Q: What does PBE+U give for Gd$_{2}$Mn$_{3}$Fe$_{12}$Cu$_{2}$ (R$\bar{3}$m)?
A: The cell volume (hexagonal axes) is 760.4 Å³ and the number of formula units Z is 3.

Task: estimate the r²SCAN+rVV10 result for LiIn2GeSb (R3m).
Answer: cell volume (hexagonal axes) 394.5 Å³ and number of formula units Z 3

Q: What does optPBE-vdW give for Ni$_{2}$AuCuIn$_{8}$ (P422)?
A: The cell volume (12 atoms) is 249.3 Å³ and the volume per atom is 20.78 Å³.

Q: What does GGA-PBE give for CrNb$_{3}$N$_{3}$ (Pm$\bar{3}$m)?
A: The cell volume (7 atoms) is 80.92 Å³ and the volume per atom is 11.56 Å³.